First-principles data

formula & symmetry & theory & result \\
\hline
Al6 Mg1 O10 & Cm & DFT-r2SCAN & convex hull distance ΔE_hull 49 meV per atom; cohesive energy of the solid 6.28 eV/atom; crystallographic density Dx 3.62 g cm⁻³ \\
Ag1 At4 Ga1 & I-4 & r²SCAN+rVV10 & convex hull distance ΔE_hull 0.0 meV per atom; crystallographic density Dx 6.84 g cm⁻³; energy of formation including the spin-orbit interaction -0.209 eV/atom \\
F3 Rh1 & R-3c & DFT-r2SCAN & convex hull distance ΔE_hull 0.0 meV per atom; cohesive energy of the solid 3.83 eV/atom; crystallographic density Dx 5.67 g cm⁻³ \\
Cr1 F6 Li3 & C2/c & r²SCAN+U & convex hull distance ΔE_hull 0.0 meV per atom; crystallographic density Dx 3.08 g cm⁻³ \\